[DFT-r2SCAN] Fe5Si3 (space group Im-3m), (100) surface, ending in FeSi3 over 4 Fe and, on the other side, ending in 4 Fe over FeSi3: average surface formation energy = 2.54 J/m², tensile surface stress averaged over both faces and all in-plane directions = 2.7 N/m
[DFT-r2SCAN] (20-1) Cu2IrO5 surface (space group C2/c, #15), terminated by 1.5 O (out of 2 O), with O and Cu beneath and, on the other side, terminated by 0.5 O (out of 2 O), with O and O beneath: average surface formation energy = 0.92 J/m², tensile surface stress averaged over both faces and all in-plane directions = -0.1 N/m
[DFT-r2SCAN] Ru2FeSi (space group Fm-3m), (100) surface, ending in 2 Ru over FeSi and, on the other side, ending in FeSi over 2 Ru: average surface formation energy = 3.01 J/m², tensile surface stress averaged over both faces and all in-plane directions = 2.7 N/m
[DFT-r2SCAN] (001) BaPdSi3 surface (space group I4mm, #107), Ba-terminated, with Si beneath and, on the other side, Pd-terminated, with 2 Si beneath: average surface formation energy = 0.94 J/m², tensile surface stress averaged over both faces and all in-plane directions = 0.8 N/m
[DFT-r2SCAN] (110) CaPd3V4O12 surface (space group Im-3, #204), terminated by 2 O, with O beneath: average surface formation energy = 0.95 J/m², tensile surface stress averaged over both faces and all in-plane directions = 0.8 N/m
[DFT-r2SCAN] Co2HfAl (space group Fm-3m), (111) surface, ending in Hf over Co and, on the other side, ending in Co over Al: average surface formation energy = 2.71 J/m², tensile surface stress averaged over both faces and all in-plane directions = 3.2 N/m
[DFT-r2SCAN] (01-12) Hf2Ru3Sb2 surface (space group R3m, #160), Ru-terminated, with 2 Hf beneath and, on the other side, terminated by 2 Sb, with 2 Ru beneath: average surface formation energy = 1.99 J/m², tensile surface stress averaged over both faces and all in-plane directions = 1.1 N/m
[DFT-r2SCAN] (101) CuMg6ZnO8 surface (space group P4/mmm, #123), Mg2O2-terminated, with CuMgO2 beneath and, on the other side, MgZnO2-terminated, with Mg2O2 beneath: average surface formation energy = 1.66 J/m², tensile surface stress averaged over both faces and all in-plane directions = 2.1 N/m
[r2SCAN+rVV10] (110) Ag2Ga2Te3Se surface (space group C2, #5), Ag-terminated, with Te beneath and, on the other side, Te-terminated, with Ga, Te and Ga beneath: average surface formation energy = 0.42 J/m², tensile surface stress averaged over both faces and all in-plane directions = 0.3 N/m
[r2SCAN+rVV10] (01-1) SeS surface (space group P1, #1), S-terminated, with a half layer of Se and SeS beneath and, on the other side, S-terminated, with a half layer of Se and Se beneath: average surface formation energy = 0.21 J/m², tensile surface stress averaged over both faces and all in-plane directions = 0.1 N/m
[DFT-r2SCAN] Sn4(C2O4)(PO4)2 (space group P21/c), (001) surface, ending in half a plane of Sn over O: average surface formation energy = 0.36 J/m², tensile surface stress averaged over both faces and all in-plane directions = 0.3 N/m
[DFT-r2SCAN] (1-11) Bi14MoO24 surface (space group P1, #1), BiO-terminated, with Bi2O2 beneath and, on the other side, BiO-terminated, with Bi2O3 beneath: average surface formation energy = 0.25 J/m², tensile surface stress averaged over both faces and all in-plane directions = 0.1 N/m
[r2SCAN+rVV10] (0001) ordered CrSe0.5S1.5 surface (space group P3m1, #156), S-terminated, with Cr, S and Se beneath and, on the other side, S-terminated, with Cr and Se beneath: average surface formation energy = 0.19 J/m², cleavage energy = 23.6 meV/Å², tensile surface stress averaged over both faces and all in-plane directions = 0.1 N/m
[DFT-r2SCAN] (111) C15 CaAl2 surface, Ca-terminated, with Al beneath and, on the other side, terminated by 3 Al, with Ca beneath: average surface formation energy = 1.03 J/m², tensile surface stress averaged over both faces and all in-plane directions = 1.2 N/m
[DFT-r2SCAN] (001) kesterite Cu2MgSnSe4 surface, terminated by Cu (out of CuSn), with 2 Se beneath and, on the other side, terminated by Sn (out of CuSn), with 2 Se beneath: average surface formation energy = 0.74 J/m², tensile surface stress averaged over both faces and all in-plane directions = 0.4 N/m
[r2SCAN+rVV10] (11-1) BaAg2GeSeS3 surface (space group P1, #1), Ag-terminated, with 2 S beneath and, on the other side, Ag-terminated, with SeS beneath: average surface formation energy = 0.49 J/m², tensile surface stress averaged over both faces and all in-plane directions = 0.9 N/m